Formula, Symmetry, Theory, Remark, Result
AsTe, C2/m, vdW-DF-cx, -, magnetic moment per formula unit 0.00 μB
MgZrI4 (magnesium zirconium iodide), "P3m1, trigonal", r2SCAN+rVV10, -, magnetic moment 0.00 μB/formula unit
intermetallic Ni12In3Sn, "P4/mmm, tetragonal", HSE06, another spin order may be lower, magnetic moment per formula unit 5.80 μB
Ti3CoBa8Si8O32, "P4, tetragonal", r2SCAN+U, -, net moment 5.00 μB/formula unit
YbCoSi (ytterbium cobalt silicide), "Pnma, orthorhombic", r²SCAN, -, net moment per formula unit 0.00 μB
Co2Pt2PdNi, C2/m, BLYP, another spin order may be lower, total spin moment per formula unit 5.52 μB
magnesium hydride, "P-3m1, trigonal", r2SCAN+rVV10, -, magnetic moment 0.00 μB/formula unit
WMoB, Fmmm, PBEsol, -, magnetic moment 0.00 μB per formula unit
Sc6Sn2O (scandium tin oxide), "Fm-3m, cubic", r²SCAN, -, magnetic moment per formula unit 4.48 μB
Mn2CrSe4, P-42m, rev-vdW-DF2, "doubtful: the run may have ended in a false, metastable or unconverged electronic or spin state; another spin order may be lower", magnetic moment 7.13 μB per formula unit
Fe3Zn, Pm-3m, LDA, -, total magnetic moment per formula unit 5.76 μB
Ru7C (ruthenium carbide), "P-6m2, hexagonal", r²SCAN, -, magnetic moment 0.00 μB/formula unit
HfVGe2, R-3m, PBE, another spin order may be lower, total spin moment 0.74 μB/formula unit
monoclinic samarium niobate, -, HSE06, 4f moments left out, net moment per formula unit 0.00 μB
ScCa2CAs, "P4/mmm, tetragonal", r²SCAN, -, total magnetic moment 0.00 μB/formula unit
Ba2Cu2FeO6 (barium copper iron oxide), "C2/m, monoclinic", r2SCAN+U, -, net magnetic moment 2.00 μB/formula unit
gadolinium metaborate, "R3c, rhombohedral", r²SCAN, -, net moment per formula unit 0.00 μB
titanium tribromide, "Fddd, orthorhombic", r2SCAN+rVV10, -, magnetic moment 0.00 μB per formula unit
IrMg6Ge2H6, "P-3m1, trigonal", r²SCAN, -, magnetic moment 0.00 μB per formula unit
Na2Mn(SO4)2·4H2O, "P2_1/c, monoclinic", r2SCAN+U, -, total magnetic moment 5.0 μB/formula unit
intermetallic Cu6ZnSn, "P-6m2, hexagonal", r²SCAN, -, total magnetic moment 0.00 μB/formula unit
K2CdTe (potassium cadmium telluride), "Fm-3m, cubic", r2SCAN+rVV10, -, total magnetic moment 0.00 μB/formula unit
C14 Fe2Sc, "P6_3/mmc, hexagonal", PBE, -, total spin moment 2.51 μB/formula unit
NaCaNi2F7 (sodium calcium nickel fluoride), "Imma, orthorhombic", r²SCAN, -, magnetic moment per formula unit 0.00 μB